{"compound": "Mg5NiO6", "space_group": "C2/m, #12", "system": "evaluated at temperature T = 300 K", "method": "r2SCAN+U", "cutoff frequency for 50% of the phonon heat transport in 100 nm grains [cm^-1]": 177, "cutoff frequency for 90% of the phonon heat transport in 100 nm grains [cm^-1]": 422}